Computed values

AlFeTl₂O₄ [I4̄] | r²SCAN+rVV10 | density 7.38 g/cm³ | cohesive energy 4.89 eV/atom
osarsite (OsAsS) [P2₁/c] | r2SCAN meta-GGA | density 10.03 g/cm³ | energy above competing phases -50 meV/atom | cohesive energy 5.09 eV/atom; vs lab value: density = 10.07 g/cm³ (arsenopyrite type, 298 K, X-ray density)
PbGa₄Hf₅ [Pmmn] | r2SCAN meta-GGA | density 11.71 g/cm³ | energy above competing phases 67 meV/atom | cohesive energy 5.05 eV/atom | states at Fermi level 0.54 per eV per atom
TaLiO₂ [P6₃/mmc] | GGA-PBE | density 9.39 g/cm³ | cohesive energy 6.36 eV/atom
CsFeMo2O8 [P-3] | r²SCAN+U | density 3.83 g/cm³ | energy above competing phases -14 meV/atom
2H-TaLiS₂ [P6₃/mmc] | r2SCAN meta-GGA | density 6.67 g/cm³ | energy above competing phases -49 meV/atom | cohesive energy 5.31 eV/atom
Ac₃I [P6̄m2] | r2SCAN meta-GGA | density 7.60 g/cm³ | energy above competing phases 37 meV/atom | cohesive energy 3.55 eV/atom | states at Fermi level 0.67 per eV per atom
Be₄MoC₃ [P6₃/mmc] | r2SCAN meta-GGA | density 4.62 g/cm³ | energy above competing phases 1 meV/atom | cohesive energy 5.72 eV/atom
Be₃Re₂B [P6₃/mmc] | r2SCAN meta-GGA | density 12.14 g/cm³ | energy above competing phases 186 meV/atom | cohesive energy 5.68 eV/atom | states at Fermi level 0.33 per eV per atom
OsV2O6 [P-421m] | r2SCAN meta-GGA | density 7.10 g/cm³ | cohesive energy 5.94 eV/atom | states at Fermi level 0.12 per eV per atom
Ta₃KS₆ [R3̄] | r²SCAN+rVV10 | density 5.44 g/cm³ | energy above competing phases 104 meV/atom | cohesive energy 5.71 eV/atom | states at Fermi level 0.54 per eV per atom
RbAuI2 [C2/c] | r²SCAN+rVV10 | density 5.35 g/cm³ | cohesive energy 2.73 eV/atom
ZrTe₂ (zirconium(IV) telluride) [Fd3̄m] | r2SCAN meta-GGA | density 5.91 g/cm³ | energy above competing phases 20 meV/atom | cohesive energy 4.46 eV/atom | states at Fermi level 0.05 per eV per atom; vs lab value: ZrTe2 (P-3m1): density = 6.38 g/cm³, cohesive energy = 4.58 eV per atom (heats of formation)
Ba3Pb3V4O16 [R-3m] | r2SCAN meta-GGA | density 6.27 g/cm³ | energy above competing phases 20 meV/atom | cohesive energy 5.62 eV/atom
AlRu₂B₂ [Cmmm] | GGA-PBE | density 7.80 g/cm³ | energy above competing phases 110 meV/atom | cohesive energy 6.24 eV/atom | states at Fermi level 0.34 per eV per atom
Tl2HgSnSe4 [I-42m] | r²SCAN+rVV10 | density 7.73 g/cm³ | energy above competing phases -13 meV/atom | cohesive energy 2.88 eV/atom; vs lab value: density = 7.7871 g/cm³ (tetragonal, X-ray density)
LaCuAl3 [I4mm] | r2SCAN meta-GGA | density 4.80 g/cm³ | energy above competing phases -31 meV/atom | cohesive energy 4.23 eV/atom | states at Fermi level 0.27 per eV per atom
RuRe₂B₂ [I4/mmm], without spin polarization | r2SCAN meta-GGA | density 14.30 g/cm³ | cohesive energy 6.40 eV/atom | states at Fermi level 0.47 per eV per atom
HgMgSb [Pnma], without spin polarization | r2SCAN meta-GGA | density 7.47 g/cm³ | cohesive energy 1.73 eV/atom | states at Fermi level 0.35 per eV per atom
Mn₃Li₅F₁₂ [P1] | r²SCAN+U | density 3.33 g/cm³ | energy above competing phases 36 meV/atom
calcite-type aluminium orthoborate [R3̄c] | r2SCAN meta-GGA | density 3.61 g/cm³ | energy above competing phases 2 meV/atom | cohesive energy 6.60 eV/atom
C₆N₃Cl₁₅ [R3m] | r²SCAN+D4 | density 1.73 g/cm³ | energy above competing phases 70 meV/atom
NaPb3SbS5 [P1] | r²SCAN+rVV10 | density 6.07 g/cm³ | energy above competing phases 19 meV/atom | cohesive energy 3.57 eV/atom
half-Heusler PtMgSb | GGA-PBEsol | density 9.178 g/cm³ | mean distance to the nearest neighbour 2.716 Å | lattice constant a 6.273 Å | mean distance from the Pt site to its 8 nearest neighbours 2.716 Å; vs lab value: a = 6.263 Å (filled zincblende type)